First-principles data

compound & symmetry & method & result \\
\hline
CuCo$_2$F$_9$ & C2, No. 5 & r2SCAN+U & elastic constant (C44) 86.6 GPa; elastic constant (C55) 84.2 GPa; elastic constant (C66) 53.1 GPa; elastic constant (C15) -46.5 GPa; elastic constant (C25) 40.5 GPa; elastic constant (C35) 1.9 GPa \\
SrCr$_6$Ge$_6$ & Amm2, No. 38 & DFT-r2SCAN & elastic constant (C11) 240 GPa; elastic constant (C12) 30.0 GPa; elastic constant (C13) 44.0 GPa; elastic constant (C22) 142 GPa; elastic constant (C23) 33.9 GPa; elastic constant (C33) 145 GPa \\
Y2Ni2Au & Cmmm & DFT-r2SCAN & elastic constant (C11) 137 GPa; elastic constant (C12) 83.9 GPa; elastic constant (C13) 79.7 GPa; elastic constant (C22) 175 GPa; elastic constant (C23) 70.0 GPa; elastic constant (C33) 130 GPa \\
Y$_4$SnC$_2$Bi & P$\bar{6}$m2, No. 187 & DFT-r2SCAN & elastic constant (C11) 151 GPa; elastic constant (C12) 50.7 GPa; elastic constant (C13) 49.9 GPa; elastic constant (C33) 158 GPa; elastic constant (C44) 46.9 GPa \\
Mn4Al3 & C2/m & DFT-r2SCAN & elastic constant (C11) 186 GPa; elastic constant (C12) 53.1 GPa; elastic constant (C13) 19.8 GPa; elastic constant (C22) 88.0 GPa; elastic constant (C23) 59.8 GPa; elastic constant (C33) 151 GPa \\
K$_2$Ca$_4$Si$_8$O$_{21}$ & P$\bar{1}$, No. 2 & DFT-r2SCAN & elastic constant (C11) 135 GPa; elastic constant (C12) 34.0 GPa; elastic constant (C13) 51.6 GPa; elastic constant (C22) 113 GPa; elastic constant (C23) 46.8 GPa; elastic constant (C33) 145 GPa \\
Mg$_8$IrAu$_2$ & C2/m, No. 12 & DFT-r2SCAN & elastic constant (C46) -0.2 GPa \\
Sc6C2ON2 & C2/m & DFT-r2SCAN & elastic constant (C44) 109 GPa; elastic constant (C55) 126 GPa; elastic constant (C66) 118 GPa; elastic constant (C15) 7.9 GPa; elastic constant (C25) -10.5 GPa; elastic constant (C35) 0.1 GPa \\